{"compound": "amorphous As34Ge29Te37", "method": "r²SCAN+rVV10", "remark": "a learned potential made the glass", "dens. [g/cc]": 5.199, "tensile modulus [GPa]": 27.540, "mean coordination number ⟨r⟩": 2.947, "average bond length d_avg [Å]": 2.581, "E_form [eV/atom]": 0.079}
{"compound": "Cu4ZnCdGe2S2Se6", "space_group": "Cm", "method": "DFT-HSE06", "crystallographic density Dx [g/cc]": 5.289, "average nearest-neighbour interatomic distance [Å]": 2.344, "lattice parameter a [Å]": 11.09, "unit-cell parameter b [Å]": 7.967, "unit cell dimension c [Å]": 7.926, "cell angle beta (conventional cell) [degrees]": 90.42}
{"compound": "SnSi2O5", "space_group": "P4/mnc", "method": "r²SCAN+rVV10", "crystallographic density Dx [g/cc]": 2.82, "decomposition energy (negative if stable) [meV per atom]": 61, "cohesive energy Ec [eV/atom]": 6.01}
{"compound": "V4O9(OH)", "space_group": "Aem2", "method": "r²SCAN+U", "crystallographic density Dx [g/cc]": 3.28, "decomposition energy (negative if stable) [meV per atom]": 38}
{"compound": "Zr2MnIr", "space_group": "P4/mmm", "method": "DFT-r2SCAN", "crystallographic density Dx [g/cc]": 9.83}
{"compound": "half-Heusler LiInSn", "method": "r²SCAN+rVV10", "crystallographic density Dx [g/cc]": 5.32, "decomposition energy (negative if stable) [meV per atom]": -42, "cohesive energy Ec [eV/atom]": 2.86, "DOS at the Fermi level [per eV per atom]": 0.02}
{"compound": "NaW3C2N2", "space_group": "P-3m1", "method": "DFT-r2SCAN", "crystallographic density Dx [g/cc]": 12.18, "decomposition energy (negative if stable) [meV per atom]": 209, "cohesive energy Ec [eV/atom]": 6.40, "DOS at the Fermi level [per eV per atom]": 0.46}
{"compound": "HfTiTa4Nb4Se16", "space_group": "P3m1", "method": "optB88-vdW", "crystallographic density Dx [g/cc]": 7.76, "decomposition energy (negative if stable) [meV per atom]": 2, "DOS at the Fermi level [per eV per atom]": 0.26}